Simulation summary

1. Sc$_3$WRu$_4$ (P4/mmm): DFT-PBEsol unit cell volume (8 atoms) 124.4 Å³